{"compound": "TaNb2Rh3", "space_group": "P4/mmm, No. 123", "method": "MACE-MPA-0 (machine-learned potential)", "volume of the unit cell (6 atoms) [Å³]": 95.90}
{"compound": "Ag2CdSiO4", "space_group": "I-4, No. 82", "method": "r2SCAN", "volume of the unit cell [Å³]": 212.6, "number of atoms in the cell": 16}
{"compound": "KHfF5", "space_group": "Pnma, No. 62", "method": "r2SCAN", "volume of the unit cell (Z = 4) [Å³]": 455.8, "volume per atom [Å³]": 16.28}
{"compound": "Ra2ScNbO6", "space_group": "Cmm2", "method": "r2SCAN", "volume of the unit cell [Å³]": 586.0, "number of formula units Z": 4}
{"compound": "ZrOTe", "space_group": "P4/nmm", "method": "r2SCAN+rVV10", "volume of the unit cell (6 atoms) [Å³]": 119.5}
{"compound": "Mg3Al2Si3O12", "space_group": "Ia-3d, No. 230", "method": "PBEsol", "volume of the unit cell [Å³]": 1510, "number of atoms in the cell": 160, "volume per atom [Å³]": 9.440}
{"compound": "Ir2GaPb", "space_group": "P-6m2", "method": "PET-OMat-S (machine-learned potential)", "volume of the unit cell [Å³]": 77.32, "number of formula units Z": 1}
{"compound": "LaPd2Si", "space_group": "Cmcm", "method": "r2SCAN", "volume of the unit cell (Z = 4) [Å³]": 321.4}
{"compound": "SnC", "space_group": "P63mc, No. 186", "method": "MACE-MPA-0 (machine-learned potential)", "volume of the unit cell [Å³]": 129.5, "number of formula units Z": 4}
{"compound": "Li2WO3(TeO3)", "space_group": "P21/c, No. 14", "method": "PBE+D3", "volume of the unit cell [Å³]": 483.6, "number of formula units Z": 4}
{"compound": "SrAgCrF6", "space_group": "P-31c, No. 163", "method": "PBE+U", "volume of the unit cell (18 atoms) [Å³]": 292.1}
{"compound": "LiMg2Zn3", "space_group": "P63/mmc, No. 194", "method": "r2SCAN", "volume of the unit cell (Z = 2) [Å³]": 194.8, "volume per atom [Å³]": 16.23}
{"compound": "CeSn3", "space_group": "Pm-3m, No. 221", "method": "rVV10", "volume of the unit cell (Z = 1) [Å³]": 109.1, "volume per atom [Å³]": 27.28}
{"compound": "Mg5RhIn2", "space_group": "Amm2, No. 38", "method": "AM05", "volume of the unit cell (Z = 2) [Å³]": 308.2, "volume per atom [Å³]": 19.26}
{"compound": "Cd4S2SeTe", "space_group": "P3m1, No. 156", "method": "PET-MAD-S 1.6 (machine-learned potential)", "volume of the unit cell [Å³]": 455.3, "number of formula units Z": 2}
{"compound": "TaNi6Sb", "space_group": "P4/mmm, No. 123", "method": "PBEsol", "volume of the unit cell (8 atoms) [Å³]": 97.66}
{"compound": "CoNiSi", "space_group": "P63/mmc, No. 194", "method": "r2SCAN", "volume of the unit cell [Å³]": 63.72, "number of formula units Z": 2}
{"compound": "HfTiO4", "space_group": "Pnc2, No. 30", "method": "PBE", "volume of the unit cell (12 atoms) [Å³]": 138.2}
{"compound": "Mn2GaCrS4", "space_group": "P21/m", "method": "r2SCAN", "volume of the unit cell [Å³]": 336.3, "number of formula units Z": 2}
{"compound": "InGaP2", "space_group": "R3m, No. 160", "method": "LDA", "volume of the unit cell (hexagonal axes) [Å³]": 534.7, "number of formula units Z": 6}
{"compound": "Tl2PbGe2Te4", "space_group": "C2/m, No. 12", "method": "PBEsol", "volume of the unit cell (18 atoms) [Å³]": 547.5}
{"compound": "MnTi2Te6", "space_group": "C2/m, No. 12", "method": "r2SCAN+rVV10", "volume of the unit cell (18 atoms) [Å³]": 488.7}
{"compound": "Al4Ga4Sb5As3", "space_group": "P3m1, No. 156", "method": "LDA", "volume of the unit cell (16 atoms) [Å³]": 419.1, "volume per atom [Å³]": 26.19}
{"compound": "SrCaLa2CoTe2O12", "space_group": "R3", "method": "r2SCAN", "volume of the unit cell (hexagonal axes, Z = 3) [Å³]": 733.8}